Within GGA-PBEsol, CdN2Si in I-42d is found to have a unit cell volume of 188.2 Å³, a number of atoms in the cell of 16 and a volume per atom of 11.77 Å³.
CdN8Sn4Zn3 in P1 was studied in r2SCAN+rVV10, where its unit cell volume equals 222.2 Å³ and its number of formula units Z equals 1.
Within r²SCAN, Mg4N4Ti3 in P-3m1 is found to have a unit cell volume of 139.8 Å³ and a number of formula units Z of 1.
BaCu2O2 in I4_1/amd was studied in PBE0, where its unit cell volume (Z = 4) equals 332.4 Å³.
AlO(OH) in Pmn21 was studied in PBE0, where its unit cell volume (8 atoms) equals 56.16 Å³ and its volume per atom equals 7.020 Å³.
Hf2Au in I4/mmm was studied in GGA-PBEsol, where its unit cell volume equals 119.0 Å³ and its number of atoms in the cell equals 6.
BiCsNaTl in R3m was studied in r²SCAN, where its unit cell volume (hexagonal axes) equals 505.5 Å³ and its number of atoms in the cell equals 12.
Heusler Rh2MnGe in Fm-3m was studied in GGA-PBE, where its unit cell volume equals 224.2 Å³ and its number of formula units Z equals 4.
Within PET-OMAD-S+D3(BJ) (machine-learned potential), Mg3ZnO4 in C2/m is found to have a unit cell volume of 147.8 Å³ and a number of atoms in the cell of 16.
S2Zr in P-3m1 was studied in HSE06+D3, where its unit cell volume equals 64.14 Å³, its number of atoms in the cell equals 3 and its volume per atom equals 21.38 Å³.
ScGe2SbSe5 in P3m1 was studied in rev-vdW-DF2, where its unit cell volume (Z = 1) equals 217.1 Å³.
Within GGA-PBE, Be4GaRh in F-43m is found to have a unit cell volume of 231.6 Å³ and a number of atoms in the cell of 24.
Within DFT-LDA, CSY2 in P6_3/mmc is found to have a unit cell volume (8 atoms) of 145.5 Å³.
Within r2SCAN+rVV10, Cs6Cl5F in C2/m is found to have a unit cell volume (Z = 2) of 923.5 Å³.
Within PET-OMAD-S (machine-learned potential), Al4As3Sb in P3m1 is found to have a unit cell volume of 194.8 Å³ and a number of formula units Z of 1.
Ni2S3Se in P-3m1 was studied in rVV10, where its unit cell volume equals 203.1 Å³ and its number of formula units Z equals 2.
Nb4GaC3 in P63/mmc was studied in r2SCAN+rVV10, where its unit cell volume equals 204.8 Å³ and its number of formula units Z equals 2.
Within B3LYP, O8Pb2SiSn in C2/m is found to have a unit cell volume of 288.9 Å³, a number of formula units Z of 2 and a volume per atom of 12.04 Å³.
Within r2SCAN+D3(BJ), MoS8TiZr2 in P-3m1 is found to have a unit cell volume of 245.5 Å³ and a number of atoms in the cell of 12.
Ag2InGaO4 in Pnnm was studied in PET-MAD-S 1.6+D3(BJ) (machine-learned potential), where its unit cell volume (16 atoms) equals 210.1 Å³ and its volume per atom equals 13.13 Å³.
TaTiRh2 in P4/mmm was studied in PET-OMat-S (machine-learned potential), where its unit cell volume (4 atoms) equals 62.85 Å³ and its volume per atom equals 15.71 Å³.
Ga6InN7 in R-3m was studied in GGA-PBEsol, where its unit cell volume (hexagonal axes) equals 414.0 Å³ and its number of atoms in the cell equals 42.
Cu3GeNa6O12Ti2 in P-1 was studied in r2SCAN+U, where its unit cell volume (48 atoms) equals 509.8 Å³.
Nb2Mo in P4/mmm was studied in GGA-PBEsol, where its unit cell volume (Z = 2) equals 100.0 Å³.